Simulation summary

NbCo$_{4}$Pt (F-43m) by DFT-r2SCAN => magnetisation 1.02 T, spin polarisation at Fermi level -68 %
BaAg$_{2}$(CO$_{3}$)$_{2}$ (P-3) by r2SCAN+rVV10 (remark: has imaginary modes; without LO-TO splitting) => highest zone-center phonon 1398 cm⁻¹
Mn$_{5}$AgGe$_{4}$ (P31m) by DFT-r2SCAN => density 7.39 g/cm³, energy above competing phases 60 meV/atom, cohesive energy 3.55 eV/atom, states at Fermi level 0.42 per eV per atom
LaWN$_{3}$ (P-1), spin polarization neglected by DFT-r2SCAN => density 6.88 g/cm³